Computed values

We ran DFT (PBE) on tetragonal SnTiSr2O6 in P4/mbm, no. 127 and found that its unit cell volume (20 atoms) is 258.5 Å³. When tetragonal indium orthophosphate (InPO4) in I4_1/amd, no. 141 is calculated with SevenNet-0+D3(BJ) (machine-learned potential), the unit cell volume (Z = 4) is 269.9 Å³. When MnTi2GeO6 in P-3 is calculated with r²SCAN+U, the unit cell volume is 255.0 Å³ and the number of atoms in the cell is 20. When hexagonal SnNaSb in P6_3mc, no. 186 is calculated with r²SCAN+rVV10, the unit cell volume is 187.2 Å³ and the number of formula units Z is 2. We ran LDA+U on monoclinic CoBaS2O8 in C2/m, no. 12 and found that its unit cell volume is 311.9 Å³ and its number of atoms in the cell is 24. When HgWO4 in Pbcn is calculated with r²SCAN+rVV10, the unit cell volume is 331.9 Å³ and the number of atoms in the cell is 24. When trigonal VMoC in P3m1, no. 156 is calculated with PET-OMat-S (machine-learned potential), the unit cell volume (3 atoms) is 35.31 Å³ and the volume per atom is 11.77 Å³. We ran DFT-LDA on HfAuZn2 in F-43m and found that its unit cell volume (Z = 4) is 254.0 Å³ and its volume per atom is 15.87 Å³. When cubic ZnPdAs in F-43m, no. 216 is calculated with HSEsol, the unit cell volume is 203.1 Å³ and the number of atoms in the cell is 12. We ran PET-OMAD-S (machine-learned potential) on hexagonal Sn2W in P6_222, no. 180 and found that its unit cell volume is 172.0 Å³ and its number of atoms in the cell is 9. We ran r²SCAN+D3(BJ) on 1T-palladium disulfide and found that its unit cell volume is 52.03 Å³ and its number of atoms in the cell is 3. We ran DFT-LDA on orthorhombic carbon (C) in Fmmm, no. 69 (remark: doubtful: the pseudopotential, basis or grid may have caused an error) and found that its unit cell volume (8 atoms) is 67.26 Å³.